Calculations on Ag2Cu2PdNi7 (#1) with DFT (PBEsol) yield an average nearest-neighbor distance around Ni (CN = 12) of 2.561 Å.